Simulation summary

r2SCAN+rVV10 gives Ca2SbN3 (C2/m) a unit cell volume (24 atoms) of 318.2 Å³.
DFT-PBEsol gives MgIrZn2 (I4/mmm) a unit cell volume (Z = 2) of 113.3 Å³.
DFT (r2SCAN) gives Ti7Ni6 (R-3m) a unit cell volume (hexagonal axes, 39 atoms) of 526.9 Å³ and a volume per atom of 13.51 Å³.
r2SCAN+rVV10+SOC gives RuCu2Al2 (Cm) a unit cell volume of 128.7 Å³ and a number of atoms in the cell of 10.
hybrid DFT (HSE06) predicts that Ta2NbRu (P4/mmm) has a unit-cell volume of 66.15 Å³, a number of formula units Z of 1 and a volume per atom of 16.54 Å³.
r2SCAN+U gives SrMn3O4 (I-42m) a cell volume V (Z = 2) of 221.8 Å³.
DFT (r2SCAN) predicts that ZrOSe (P213) has a conventional cell volume (Z = 4) of 199.8 Å³ and a volume per atom of 16.65 Å³.
Stillinger-Weber (force field) predicts that Hg6STe5 (C222) has a cell volume (24 atoms) of 770.6 Å³.